Simulation summary

r²SCAN+U+rVV10 run on Ti3TeCl7 [P3m1, No. 156] finished: bulk modulus = 16 GPa